With DFT (PBE), we obtain for InGaAsSb in R3m a volume of the unit cell (hexagonal axes) of 359.3 Å³, a number of formula units Z of 3 and a volume per atom of 29.94 Å³.